First-principles data

With r2SCAN, we obtain for the Nb-Pd-Pt compound NbPd2Pt4 (No. 12) a plasma frequency of 3.56 eV, a rms Fermi velocity of 3.05 ×10⁵ m/s, a resistivity times mean free path of 13.3 ×10⁻¹⁶ Ω m², a lowest plasma frequency of 3.00 eV, a highest plasma frequency of 3.87 eV and a resistivity times mean free path along best axis of 11.7 ×10⁻¹⁶ Ω m².
Calculations on the junction between ZnS1−xSex (x = 0.75) and ZnSe, strained to ZnSe (001) with HSE06 with spin–orbit coupling yield an electron barrier from the first layer into the second of -0.0261 eV, a hole barrier from the first layer into the second of -0.0820 eV, a theoretical first layer's gap of 2.43 eV and a theoretical second layer's gap of 2.32 eV. Experimentally, the interface of ZnS0.25Se0.75 with ZnSe has a conduction band offset of 10 meV (in size) and a valence band offset of 170 meV, or 0.17 eV (in size).
Calculations on holes in Y3WB7 (Cmcm) with HSE06 with spin–orbit coupling yield a Seebeck coefficient at 600 K (doping 1e+18 per cm³) of -15 μV/K, a Seebeck coefficient at 600 K (doping 1e+19 per cm³) of -14 μV/K, a Seebeck coefficient at 600 K (doping 1e+20 per cm³) of -6 μV/K and a Seebeck coefficient at 600 K (doping 1e+21 per cm³) of 49 μV/K.
Calculations on the point defect F_Se in yttrium scandium indium selenide (YSc2In3Se6) (No. 12) (4i site at (0.28, 0, 0.8), under the growth conditions most favorable for the defect) with r2SCAN+rVV10 with HSE06 band edges yield a formation energy with Fermi level in mid gap of 1.63 eV.